According to r2SCAN shifted to the HSE06 gap, OsOF<sub>3</sub> [#19] has a refractive index at 589 nm (along a) of 2.52, a refractive index at 589 nm (along b) of 4.59 and a refractive index at 589 nm (along c) of 2.90. At the r2SCAN+U shifted to the HSE06 gap level, Mn<sub>3</sub>Sn<sub>2</sub>VP<sub>6</sub>O<sub>24</sub> [#146] shows a refractive index at 589 nm (across c) of 2.08 and a refractive index at 589 nm (along c) of 2.06. At the TASK level, Pb<sub>3</sub>InPt<sub>4</sub>La<sub>2</sub> [#115] shows a refractive index at 589 nm of 2.528, a refractive index at 193 nm of 1.559 and an extinction coefficient at 193 nm of 1.916. According to r2SCAN+rVV10 shifted to the HSE06 gap, ZnCe<sub>2</sub>BaP<sub>4</sub> [#63] has a refractive index at 589 nm (along a) of 4.01, a refractive index at 589 nm (along b) of 3.34 and a refractive index at 589 nm (along c) of 3.89. According to r2SCAN+U shifted to the HSE06 gap, FeZnBiLaO<sub>6</sub> [#7] has a refractive index at 589 nm (along b) of 2.58, a refractive index at 589 nm (at 5° from a) of 2.77 and a refractive index at 589 nm (nearly perpendicular to the ab plane) of 3.30. At the r2SCAN+U shifted to the HSE06 gap level, TiZnBaF<sub>7</sub> [#14] shows a refractive index at 589 nm (at 24° from a) of 1.55, a refractive index at 589 nm (along b) of 1.56 and a refractive index at 589 nm (at 27° from c) of 1.58. According to r2SCAN+rVV10 shifted to the HSE06 gap, Pb<sub>6</sub>O<sub>10</sub>BN [#59] has a refractive index at 589 nm (along a) of 2.11, a refractive index at 589 nm (along b) of 2.27 and a refractive index at 589 nm (along c) of 2.23. At the r2SCAN shifted to the HSE06 gap level, CuH<sub>4</sub>P<sub>2</sub>O<sub>6</sub> [#14] shows a refractive index at 589 nm (along b) of 1.60, a refractive index at 589 nm (at 47° from a) of 1.61 and a refractive index at 589 nm (at 37° from c) of 1.62.